First-principles data

r2SCAN meta-GGA predicts that Nb$_4$TaHfB$_8$ (C2/m) ((001) in-plane biaxial strain of +2.25%) has a DOS near E$_F$ (about ±0.4 eV) of 0.251 states/eV per atom, a total energy per atom referenced to zero strain of 21.13 meV/atom and an average in-plane stress (tensile positive) of 13.70 GPa.